| Compound | Symmetry | System | Method | Remark | Result |
|---|---|---|---|---|---|
| CsScMo2O8 | P-3m1 | Ba on Cs's site | r2SCAN with HSE06 band edges | further charges may be stable | zero phonon line (hole capture at charge 0) 3.89 eV; relaxation energy (hole capture at charge 0) 1.16 eV; mean phonon energy (hole capture at charge 0) 84 meV; classical barrier to nonradiative capture (hole capture at charge 0) 1.60 eV; emission peak if radiative (hole capture at charge 0) 2.73 eV; emission width at 300 K (hole capture at charge 0) 0.76 eV |
| KNb3O8 | Pmmn | - | DFT (r2SCAN) | - | electron effective mass 1.10 m_e |
| ordered TaMnIrGa₀.₅Al₀.₅ | P4̄m2 | - | DFT (r2SCAN) | - | formation energy -0.51 eV/atom |
| Ca4PdO6 | R-3c | (01-12) surface, ending in half a plane of Ca over O, from the bulk band edges | hybrid DFT (HSE06) | - | surface electron affinity 0.74 eV |
| La6SnPbO4 | Cmmm | - | MS-B86bl | - | calculated band gap 0.00 eV |
| MgPdInSn | P3m1 | - | DFT (r2SCAN) | - | states at the Fermi level 0.33 per eV per atom |
| Sr2AgF8 | Immm | - | DFT (r2SCAN) | - | elastic constant (C11) 105 GPa; elastic constant (C12) 33.0 GPa; elastic constant (C13) 45.3 GPa; elastic constant (C22) 115 GPa; elastic constant (C23) 51.2 GPa; elastic constant (C33) 75.3 GPa |
| BaMnSnF6 | P3 | - | r2SCAN+U | - | rms displacement along one axis at 0 K (Ba) 0.040 Å; rms displacement along one axis at 0 K (Mn) 0.048 Å; rms displacement along one axis at 0 K (Sn) 0.042 Å; rms displacement along one axis at 0 K (F) 0.071 Å |
| TiW₃ | Fm3̄m | - | DFT (r2SCAN) | - | interband ε2 (0.5 eV) 67; interband ε2 (0.75 eV) 26; interband ε2 (1 eV) 16; interband ε2 (1.25 eV) 20; interband ε2 (1.5 eV) 24; interband ε2 (2 eV) 21 |
| CoNi₆Rh | P4/mmm | - | DFT (r2SCAN) | - | nearest neighbours (Co–Ni) 2.45 Å; nearest neighbours (Ni–Ni) 2.45 Å; nearest neighbours (Ni–Rh) 2.52 Å |
| Ti2TaPd3 | Cmmm | - | DFT (r2SCAN) | - | mean Bader charge (Ti) 1.26 e; mean Bader charge (Ta) 0.81 e; mean Bader charge (Pd) -1.11 e |
| Cs3ScV2O8 | P-3m1 | - | DFT (r2SCAN) | - | formation energy -2.76 eV/atom |